Calculated properties

Within r2SCAN+rVV10, face-centered cubic Pd (100) on cubic SrO (100) (remark: this method failed a lab check: work of separation) is found to have a work of separation of 1.15 J/m².
Within r2SCAN, VNb₄Ti (space group P1̄, #2) is found to have a log moment slope with log volume of 7.03 and a hydrostatic bulk modulus of 131 GPa.
ScLiS₂ (space group P3m1, #156) was studied in PBEsol, where its mean electron mass equals 0.62 electron masses.
TiMnS₄ (space group P2/m, #10) was studied in r2SCAN+rVV10, where its Neel temperature equals 63 K, its mean field temperature equals 123 K, its Curie Weiss temperature equals 8.4 K, its magnon bandwidth equals 43 meV, its fastest magnon speed equals 8.4 km/s and its slowest magnon speed equals 2.3 km/s.
In₃AgTe₄ (space group P4̄m2, #115) was studied in r2SCAN+rVV10, where its electron density of states mass equals 0.34 m_e, its effective density of conduction states at 300 K equals 5.1e+18 per cm³, its distance to the next conduction band equals 1.22 eV, its hole mass equals 0.46 m_e, its hole density of states mass equals 1.3 m_e and its effective density of valence states at 300 K equals 3.9e+19 per cm³.
Electrons in NbRhSn (space group F-43m) was studied in HSE06 with spin–orbit coupling, where its highest power factor over relaxation time (with a coefficient of at least 100 microvolt per K, 600 K) equals 21 ×10¹⁰ W/(m K² s).
Within r2SCAN, MnKTeO₆ (space group P312, #149) is found to have a mean electron mass of 2.60 electron masses.
Within rSCAN, Au₃Cu₂La₂ (space group C2/m, #12) (external pressure of 1 GPa) is found to have a density of states within about 0.2 eV of the Fermi level of 0.552 states/eV per atom.